Calculated properties

| compound | space group | functional | remark | result |
|---|---|---|---|---|
| CaP4 | No. 14 | HSE06 | - | cell volume V (Z = 2) 231.1 Å³ |
| Pt2MoW | No. 6 | r²SCAN | - | cell volume V 122.7 Å³; number of formula units Z 2; volume per atom 15.34 Å³ |
| ScSr2O3 | No. 129 | r²SCAN | - | unit cell volume (Z = 2) 221.5 Å³ |
| ordered Sn2.25Ge0.75O4 | No. 21 | GGA-PBEsol | - | unit cell volume 846.2 Å³; number of atoms in the cell 56; volume per atom 15.11 Å³ |
| Cu3TaSe4 | P-43m | PET-OMAD-S+D3(BJ) (machine-learned potential) | - | conventional cell volume 163.1 Å³; number of atoms in the cell 8 |
| PtSb2 | No. 164 | GGA-PBEsol | - | unit cell volume (Z = 1) 69.62 Å³ |
| ScAlN2 | Imma | GGA-PBEsol | - | cell volume V 314.6 Å³; number of atoms in the cell 32 |
| Sn2GaMgBa | No. 119 | r²SCAN | - | unit cell volume (10 atoms) 286.2 Å³ |
| AlHfBa | No. 129 | r²SCAN | - | unit cell volume (6 atoms) 191.0 Å³ |
| CdAgAcSb2 | No. 156 | r2SCAN+rVV10 | - | cell volume V 148.9 Å³; number of formula units Z 1 |
| ScB4N5 | I-4m2 | MS-PBEl | - | volume of the unit cell (20 atoms) 146.2 Å³ |
| Al2Co | P4/mmm | MACE-MPA-0 (machine-learned potential) | - | volume of the conventional unit cell (Z = 1) 44.25 Å³ |
| Zr2BP | No. 63 | MS1 | - | unit cell volume (16 atoms) 262.3 Å³ |
| WTaO4 | No. 31 | r²SCAN | - | unit cell volume (Z = 2) 137.4 Å³; volume per atom 11.45 Å³ |
| Fe4Te3Se | No. 35 | r2SCAN+rVV10 | - | volume of the conventional unit cell 384.8 Å³; number of formula units Z 2; volume per atom 24.05 Å³ |
| ordered In0.8Ga0.2P | No. 166 | r²SCAN | - | cell volume V (hexagonal axes, 30 atoms) 597.9 Å³ |
| ZrI2 | P63/mmc | HSE06+D3 | - | unit cell volume (6 atoms) 170.1 Å³; volume per atom 28.35 Å³ |
| ZnAu4Y5 | No. 123 | r²SCAN | - | unit cell volume (Z = 1) 229.5 Å³; volume per atom 22.95 Å³ |
| In2HgSe2Te2 | No. 5 | HSE06 | - | cell volume V (14 atoms) 462.6 Å³ |
| Cd3MgS4 | No. 12 | HSE06 | - | cell volume 314.2 Å³; number of formula units Z 2; volume per atom 19.64 Å³ |
| Nb2RuCu | Cmmm | GGA-PBEsol | - | cell volume 120.1 Å³; number of formula units Z 2 |
| Cu3Se2S | Cc | r²SCAN | - | volume of the unit cell 458.9 Å³; number of atoms in the cell 24 |
| ZrI3 | Pmmn | BLYP | it relaxed far from the starting structure | cell volume 1996 Å³; number of atoms in the cell 16; volume per atom 124.8 Å³ |
| CuS | F-43m | PBEsol+D3(BJ) | - | volume of the conventional unit cell (Z = 4) 132.1 Å³ |
| FeV5P6O24 | No. 1 | r2SCAN+U | - | unit cell volume 427.3 Å³; number of formula units Z 1 |
| Rh3Hf2Sc | No. 123 | r²SCAN | - | cell volume (6 atoms) 102.3 Å³ |
| Ag3Pd | No. 59 | r2SCAN+SOC | - | unit-cell volume 132.9 Å³; number of formula units Z 2 |
| MgCoO2 | P4/mmm | PET-OMat-S (machine-learned potential) | - | conventional cell volume 40.13 Å³; number of atoms in the cell 4; volume per atom 10.03 Å³ |
| RuNiSr2O6 | No. 87 | r2SCAN+U | - | cell volume 240.2 Å³; number of atoms in the cell 20 |
| Zn3Ru | No. 139 | r²SCAN | - | unit-cell volume 215.0 Å³; number of atoms in the cell 16 |
| SnCuO2 | No. 99 | PBE+D3(BJ) | - | unit cell volume 61.19 Å³; number of atoms in the cell 4 |
| HfGe | P21/m | r²SCAN | - | cell volume 72.47 Å³; number of atoms in the cell 4 |